Compound, Symmetry, System, Theory, Remark, Result, experiment
Ba₂SrTeO₆ (0 0 1) surface, C2/m, "outermost layer half a plane of Sr, subsurface O, from the bulk band edges", DFT-HSE06, -, surface ionization potential (IP) 3.95 eV, -
β-Na2S2, P63/mmc, -, optB88-vdW, -, lattice constant a 4.456 Å; unit cell dimension c 10.200 Å, "a = 4.494, c = 10.228 Å (β, Li2O2 type, X-ray diffraction)"
Cd5H2F12, C2/m, -, G0W0 from r2SCAN, -, theoretical Eg^QP (G₀W₀) 6.82 eV, -
titanium manganese platinum carbide Ti₂MnPtC, P4/mmm, -, DFT-r2SCAN, -, NN Mn–C separation 1.94 Å; NN Ti–C separation 2.08 Å; NN Ti–Pt separation 2.85 Å, -
In₂TeSe₂, I4₁md, -, r2SCAN+rVV10 and r2SCAN, -, αe 0.650; polaron binding energy E_pol (electron) 13 meV; polaron-renormalized electron effective mass 0.21 m_e; Frohlich coupling strength for holes 1.53; hole-polaron binding energy Eb 30 meV; polaron effective mass mp* (holes) 1.9 m_e, -
LiSbSe₂, R3̄m, with the lattice vectors of InSbSe₂, DFT-PBEsol, -, mean nearest-neighbor separation 2.947 Å; avg. NN distance at the Li site (6 neighbors) 3.009 Å, -
GaAl2Te3, C2/m, -, DFT-r2SCAN, -, theoretical band gap Eg 1.75 eV, -
BaAgSF, P4/nmm, "Se on the S site, 1 out of 8", DFT-r2SCAN, -, lattice constant a 4.260 Å; unit cell dimension c 9.378 Å; mean dopant–neighbour distance over the 4 closest atoms 2.759 Å; relative change in volume per atom 0.826 %, -
calcium hafnium nitride CaHf₄N₆, Cmcm, -, DFT-r2SCAN, -, NN Hf–N separation 2.00 Å; NN Ca–N separation 2.35 Å, -
zinc-blende ZnS, F4̄3m, Al–Cl defect pair (Al_Zn–Cl_S), DFT-r2SCAN, Al_Zn–Cl_S(+2) is lower with its parts further apart, E(d = 4.47 Å) − E(nearest pair) for q = +2 (lowest found) -0.28 eV, -
CsC₃ON₃, P2₁/c, -, DFT-r2SCAN, -, "density of states effective mass for electrons 16 m_e; conduction band effective density of states Nc at 300 K 1.6e+21 cm^-3; CB1–CB2 separation 0.00 eV; effective mass of holes 9.5 m_e; m*_DOS,h 12 m_e; effective density of states in the valence band at 300 K 1.1e+21 cm^-3", -
hafnium-oxygen glass (33.3 at.% Hf and 66.7 at.% O), -, "P on the Hf site, avg. over sites", DFT-HSE06, this method missed its lab check; a learned potential made the glass, "ε_vert(0→+1) − E_VBM 1.02 eV; vertical transition level (0 → +1), depth below the conduction band minimum 4.64 eV; ε_vert(0→-1) − E_VBM 4.51 eV; vertical transition level (0 → -1), depth below the conduction band minimum 1.14 eV; ε_vert(-1→0) − E_VBM 0.96 eV; vertical transition level (-1 → 0), depth below the conduction band minimum 4.69 eV", -
ScNi5Ge2, Immm, -, DFT-r2SCAN, -, mean atomic volume 13.1 Å3/atom, -
Cu₄Au₃Ga₄ intermetallic, P1, -, DFT-r2SCAN, -, NN Au–Ga separation 2.55 Å; NN Cu–Ga separation 2.56 Å; NN Cu–Au separation 2.65 Å, -
Mn2NbSe6, C2/m, -, r2SCAN+rVV10, -, EFG Vzz (Mn) 1.38 ×10²¹ V/m²; Mn quadrupolar asymmetry parameter ηQ 0.09; Mn NQCC (absolute value) 11.0 MHz; highest Mn NQR frequency 3.29 MHz; EFG Vzz (Nb) 6.10 ×10²¹ V/m²; Nb quadrupolar asymmetry parameter ηQ 0.78, -
gallium vanadium oxide GaVO₄, Cmcm, -, PBEsol+U, -, electron band mass 3.06 m_e, -